First-principles data

We ran r²SCAN+U on BiFe2SbO6 (Cmc21) and found that its max. AM spin splitting is 0.18 eV, its average altermagnetic (AM) splitting of opposite-spin bands is 0.047 eV and its energy by which the lowest altermagnetic ordering is favored over its best non-AM competitor is 1.7 meV per magnetic atom.
When an interstitial H atom (H$_{i}$) in Ga$_{5}$As$_{3}$Se$_{3}$ (No. 25) (at the chemical potential limit most favorable to the defect) is calculated with r²SCAN+rVV10 with HSE06 band edges, the formation energy at the VBM for charge state +1 is 0.22 eV and the formation energy at the VBM for charge state -1 is 2.88 eV.
We ran DFT-PBEsol on intermetallic PtRh (No. 187) and found that its electrical resistivity at 300 K is 15.4 micro-ohm cm.
When manganese telluride (Mn$_{5}$Te$_{8}$) (No. 164) is calculated with r²SCAN+rVV10, the ΔH$_{f}$ is -0.44 eV/atom.
When calcium rhodium tin silicide (Ca$_{3}$Rh$_{9}$Sn$_{3}$Si$_{2}$) (No. 189) is calculated with DFT-r2SCAN, the number of electrons in occupied 3p states per Si atom is 2.7 and the mean energy of the filled silicon 3p states measured from the Fermi level is -4.15 eV.
We ran PBEsol+D3(BJ) on AuBiOTe (Cmme) (at 3 GPa) and found that its cell volume per atom is 19.8 Å³ per atom.
We ran DFT-r2SCAN on intermetallic Hf$_{2}$Co (No. 140) and found that its fractional change in magnetic moment per fractional change in volume is 5.37 and its K is 130 GPa.
When β-TeO2 (Pbca) (-0.8% uniaxial strain along [001]) is calculated with r²SCAN+D3(BJ), the effective mass of electrons is 0.52 m_0.
We ran DFT-r2SCAN on Sc$_{8}$P$_{3}$NS$_{3}$ (No. 166) and found that its electric field gradient V$_{zz}$ at P is 0.67 ×10²¹ V/m², its η$_{Q}$(P) is 0.88, its electric field gradient V$_{zz}$ at N is 0.27 ×10²¹ V/m², its η$_{Q}$(N) is 0.00, its abs(C$_{Q}$) for N is 0.136 MHz and its highest N NQR frequency is 0.102 MHz.
We ran DFT-HSE06 on intermetallic Pd$_{4}$NiAu (No. 123) (remark: doubtful: the run may have ended in a false, metastable or unconverged electronic or spin state; without LO-TO splitting) and found that its maximum zone-center phonon frequency (no LO-TO splitting) is 239 cm^-1.
We ran r²SCAN+U+rVV10 on copper gold oxide (Cu$_{2}$AuO$_{4}$) (No. 15) and found that its theoretical smallest direct band-gap energy E$_{g}$,dir is 0.54 eV.
When interstitial H in La4Si2O7Se3 (I41/amd) is calculated with DFT-HSE06, the (-1/+1) charge transition level above the VBM is 2.06 eV and the (-1/+1) charge transition level below the CBM is 1.27 eV.
When SnZr$_{4}$C$_{2}$Se (No. 187) is calculated with DFT-r2SCAN, the bulk elastic modulus is 144 GPa.
We ran DFT-r2SCAN on intermetallic PdPt$_{3}$Cu$_{6}$ (No. 11) and found that its avg. Bader vol. (Pd) is 15.7 Å3, its avg. Bader vol. (Pt) is 17.0 Å3 and its avg. Bader vol. (Cu) is 10.7 Å3.
When Cu$_{3}$AsSe$_{4}$ (No. 121) (+5.4% shear deformation between [100] and [001]) is calculated with AM05, the electronic DOS in a window of about ±0.2 eV centered on the Fermi energy is 0.421 states/eV per atom, the energy difference ΔE with respect to the unstrained lattice is 5.745 meV per atom and the τ$_{shear}$ is 1.503 GPa.
When lanthanum palladium platinum silicide (La$_{2}$Pd$_{4}$Pt$_{2}$Si) (No. 139) is calculated with DFT-r2SCAN, the nearest-neighbour Pt–Si distance is 2.35 angstrom, the nearest-neighbour Pd–Si distance is 2.41 angstrom and the nearest-neighbour La–Pt distance is 3.11 angstrom.
We ran DFT-r2SCAN on Sr4Au3Bi (I4/mmm) and found that its unscreened plasma energy of the conduction electrons is 3.53 eV, its minimum unscreened ħω_p over polarizations is 3.37 eV, its position of the lowest plasmon resonance is 9.55 eV, its localised surface plasmon Q factor (−ε$_{1}$/ε$_{2}$) for 633 nm light is 0.27, its α$_{s}$ (opaque sample) is 49 % and its T$_{lum}$ (film thickness 10 nm) is 31 %.
We ran DFT-r2SCAN on In2Al2P3As (R3m) (+3% biaxial strain in the (0001) plane, other dimensions held) and found that its softest optical mode frequency at q = 0 (negative if unstable) is 45.38 cm^-1.
When Sr$_{3}$Sb$_{4}$S$_{9}$ (No. 33) is calculated with r²SCAN+rVV10, the elastic constant C$_{11}$ is 71.7 GPa, the elastic constant C$_{12}$ is 30.0 GPa, the elastic constant C$_{13}$ is 28.3 GPa, the elastic constant C$_{22}$ is 57.6 GPa, the elastic constant C$_{23}$ is 17.8 GPa and the elastic constant C$_{33}$ is 55.9 GPa.
We ran DFT-r2SCAN on iron cobalt boride (Fe$_{2}$CoB) (No. 62) and found that its net magnetic moment μ is 1.57 μB/atom.
When intermetallic Sc$_{4}$Rh$_{2}$Ga (No. 166) is calculated with DFT-PBEsol, the softest optical mode frequency at q = 0 (negative if unstable) is 91.50 cm^-1.
We ran DFT-r2SCAN on intermetallic Ca$_{3}$YAu$_{4}$ (No. 229) and found that its electric field gradient V$_{zz}$ at Ca is -0.64 ×10²¹ V/m², its η$_{Q}$(Ca) is 0.00, its abs(C$_{Q}$) for Ca is 0.633 MHz, its highest Ca NQR frequency is 0.136 MHz and its electric field gradient V$_{zz}$ at Y is 0.00 ×10²¹ V/m².
We ran DFT-r2SCAN on vanadium osmium silicide (V$_{5}$OsSi$_{2}$) (No. 115) and found that its electronic DOS in a window of about ±0.2 eV centered on the Fermi energy is 0.464 states/eV per atom.
We ran DFT-r2SCAN on FeK$_{2}$S$_{2}$F (No. 164) and found that its E$_{hull}$ is 147 meV per atom, its cohesive energy per atom is 3.72 eV/atom and its volumetric mass density is 2.97 g/cm^3.
When BaAg2PuCl8 (P-1) is calculated with r²SCAN+rVV10 shifted to the HSE06 gap, the refractive index at 589 nm for light polarized at 46° to a is 1.59, the refractive index at 589 nm in a direction 28° from the b axis is 1.85 and the refractive index at 26° from [001] at a wavelength of 589 nm is 1.98.
When gallium aluminum phosphide (GaAl$_{2}$P$_{3}$) (No. 156) is calculated with DFT-r2SCAN, the cell volume per atom is 20.4 Å³ per atom.
We ran r²SCAN+rVV10 on a random alloy of SiS1.778Se0.222 (Ibam) and found that its ΔH$_{f}$ is -0.72 eV/atom.
When TaRh4In3 (P4/mmm) is calculated with DFT-r2SCAN, the bulk elastic modulus is 171 GPa.
When a (110)-oriented surface of lead tin telluride (PbSnTe$_{2}$) (No. 123) is calculated with DFT-r2SCAN, the E$_{vac}$ − E$_{VBM}$ is 4.19 eV.
We ran DFT-r2SCAN on magnesium zirconium selenide (MgZr$_{4}$Se$_{8}$) (No. 12) and found that its electric field gradient V$_{zz}$ at Mg is -0.66 ×10²¹ V/m², its η$_{Q}$(Mg) is 0.04, its abs(C$_{Q}$) for Mg is 3.16 MHz and its highest Mg NQR frequency is 0.949 MHz.
When the interchange of one Ba atom and one Y atom in Ba$_{2}$YC$_{2}$O$_{6}$F$_{3}$ (No. 60) (charge: 0) is calculated with DFT-r2SCAN, the ΔE for site exchange of a nearby atom pair is 1.56 eV.
When Rb3K2IO6 (C2/m) is calculated with DFT-r2SCAN, the E$_{hull}$ is 1 meV per atom, the cohesive energy per atom is 3.18 eV/atom, the volumetric mass density is 4.20 g/cm^3 and the formation energy with SOC is -1.321 eV/atom.